Within r2SCAN, Ge at the Cd position in rock salt cadmium sulfide (1/27 substitution) is found to have a calculated widest gap near the Fermi level of 1.078 eV and a calculated gap between filled and empty levels of 1.078 eV. Measurements on undoped CdS (phase not stated) find a band gap of 2.4 eV (direct, bulk).
A neutral Sr vacancy defect (site 1 of 2) in monoclinic LaNaS$_{4}$Sr$_{2}$ (space group P2/m, monoclinic) (periodic cell with 32 atoms) was studied in N12 (remark: doubtful: the moment doesn't fit the electron count, so bands are partly filled on this k-mesh), where its net spin moment of the cell equals 1.642 μB and its largest spin moment on one atom equals 0.231 μB.
Within r2SCAN, orthorhombic Cu$_{4}$Ge$_{4}$Hf$_{2}$Sc (space group Immm, orthorhombic) is found to have a colour CIELAB (L*) of 76, a colour CIELAB (a*) of -1, a colour CIELAB (b*) of 0.00 and a colour CIELAB (C*) of 1.
Within PBEsol+DMFT, cubic PdSn$_{2}$ (space group Fm$\bar{3}$m, cubic) is found to have a largest lasting moment of a d shell in the paramagnet of 0.012 μB and a largest instantaneous moment of a d shell of 0.711 μB.
Within r2SCAN+rVV10, MnS (100) (Fm$\bar{3}$m) with a ZrW$_{2}$ (100) (Fd$\bar{3}$m) overlayer is found to have a shortest distance across of 2.49 Å and an interface dipole of 0.357 eV.
Within r2SCAN, orthorhombic Pt$_{3}$Sc$_{2}$Ti (space group Immm, orthorhombic) is found to have a mean Bader charge (Sc) of 1.67 e, a mean Bader charge (Ti) of 1.61 e and a mean Bader charge (Pt) of -1.65 e.
tetragonal CFeNi$_{2}$Zn (space group P4/mmm, tetragonal) was studied in r2SCAN, where its field gradient Vzz (Fe) equals -5.76 ×10²¹ V/m², its field gradient's asymmetry (Fe) equals 0.00, its field gradient Vzz (Ni) equals -2.97 ×10²¹ V/m², its field gradient's asymmetry (Ni) equals 0.26, its quadrupole coupling size (Ni) equals 11.6 MHz and its highest NQR line (Ni) equals 5.88 MHz.
Within r2SCAN, YbIn3 (space group Pm-3m) is found to have a states at the Fermi level of 0.40 per eV per atom.